Computed values

| Compound | Symmetry | Method | Computed Eg of the non-polar reference phase [eV] |
|---|---|---|---|
| BaLiB9O15 | R3c | r²SCAN | 6.23 |